I4/mcm Zr2Ni(211) on Pm-3m LiTl(110)
functional: r²SCAN+rVV10
ideal work of separation (W_sep): 2.11 J/m²
minimum atom–atom distance between film and substrate: 2.55 Å
contact potential difference V_CPD: 0.246 eV